[r²SCAN with HSE06 band edges] BeSiAsP (No. 24), Be_Si center, under the most favorable growth conditions for the defect (remark: further charges may be stable): formation energy (EF = Eg/2) = 0.89 eV
[r²SCAN with HSE06 band edges] BaCu2SnS4 (P3121), Fe on Sn's site, in the growth that favours it most (remark: further charges may be stable): formation energy (EF = Eg/2) = 0.28 eV
[r²SCAN+rVV10 with HSE06 band edges] CdZn2Te3 (No. 9), Al_Zn center, 4a site, fractional coordinates 0.0, 0.42, 0.0, growth limit where the defect forms most readily: formation energy (EF = Eg/2) = 0.11 eV
[r²SCAN+rVV10 with HSE06 band edges] AgCuCdSnSe4 (No. 82), Fe_Sn center, under the most favorable growth conditions for the defect (remark: further charges may be stable): formation energy (EF = Eg/2) = 0.70 eV
[r²SCAN with HSE06 band edges] Sr7Hf(BO3)6 (No. 148), Li_Sr center, 18f site at (0.04, 0.46, 0.32), most favorable growth conditions for the defect (remark: further charges may be stable): formation energy (EF = Eg/2) = 0.29 eV
[r²SCAN with HSE06 band edges] δ-SrSiO3, Cl_O center, 2i site at (0.13, 0.6, 0.06), under the growth conditions most favorable for the defect: formation energy (EF = Eg/2) = 1.22 eV
[r²SCAN+rVV10 with HSE06 band edges] In3AlSb4 (I-42m), interstitial In, in the growth that favours it most (remark: further charges may be stable): formation energy (EF = Eg/2) = 1.82 eV
[r²SCAN with HSE06 band edges] AgBS2 (No. 161), H_i center, under the most favorable growth conditions for the defect: formation energy (EF = Eg/2) = 1.18 eV
[r²SCAN+rVV10 with HSE06 band edges] K2AuP (Cmcm), Ba on K's site, in the growth that favours it most: formation energy (EF = Eg/2) = 0.21 eV
[r²SCAN with HSE06 band edges] Sr2MgH6 (No. 164), Na_Sr center, in equilibrium with the host's decomposition products: formation energy (EF = Eg/2) = 1.03 eV
[r²SCAN with HSE06 band edges] kesterite Cu2ZnGeS4 (I-4), interstitial H, in the growth that favours it most: formation energy (EF = Eg/2) = 1.86 eV
[r²SCAN with HSE06 band edges] GeAs2O4 (No. 14), Al_Ge center, under the most favorable growth conditions for the defect: formation energy (EF = Eg/2) = 1.60 eV
[r²SCAN+rVV10 with HSE06 band edges] Ba3P2Se8 (P21/c), N on Se's site, site 4e at 0.12 0.55 0.15, in the growth that favours it most (remark: further charges may be stable): formation energy (EF = Eg/2) = 2.29 eV
[r²SCAN+rVV10 with HSE06 band edges] ScAsS3 (No. 62), S_As center, under the most favorable growth conditions for the defect: formation energy (EF = Eg/2) = 1.02 eV
[r²SCAN+rVV10 with HSE06 band edges] InSb, Cr_i center, under the most favorable growth conditions for the defect (remark: further charges may be stable): formation energy (EF = Eg/2) = 1.17 eV
[r²SCAN+rVV10 with HSE06 band edges] Te2SO7 (No. 31), H_i center, under the most favorable growth conditions for the defect: formation energy (EF = Eg/2) = 0.62 eV